Crystal  Symmetry  Functional  Result
CaYSeS  P4mm, No. 99  GGA-PBEsol  unit cell volume 179.2 Å³; number of atoms in the cell 8
CrFeAl₁₂  Amm2, No. 38  r²SCAN  unit cell volume (Z = 2) 423.4 Å³
Sc16Cu32Ga15N  Im-3m  GGA-PBEsol  unit cell volume 1800 Å³; number of atoms in the cell 128
Cu₄SiGeTe₆  Cm, No. 8  GGA-PBEsol  unit cell volume 619.0 Å³; number of formula units Z 2; volume per atom 25.79 Å³
LiSbSn₂O₆  R3, No. 146  MACE-MPA-0 (machine-learned potential)  unit cell volume (hexagonal axes, 30 atoms) 388.5 Å³
Sc₂Ir₃Si₅  C2/c, No. 15  r²SCAN  unit cell volume 625.2 Å³; number of atoms in the cell 40
Hf3Nb3Al2C4  P-3m1  PET-MAD-S 1.6 (machine-learned potential)  unit cell volume (Z = 1) 171.3 Å³
GaAlSb₂  P3m1, No. 156  MS2  unit cell volume (4 atoms) 115.5 Å³; volume per atom 28.87 Å³
Be3Bi2P4  P1  r2SCAN+rVV10  unit cell volume (72 atoms) 1449 Å³
PbZrO₃ (PZO)  Amm2, No. 38  LAK  unit cell volume 151.3 Å³; number of formula units Z 2
BaScHg₂Al₂  P3̄m1, No. 164  AM05  unit cell volume 147.4 Å³; number of atoms in the cell 6
V2TlO5  Pmn21  PBE+U  unit cell volume (16 atoms) 263.8 Å³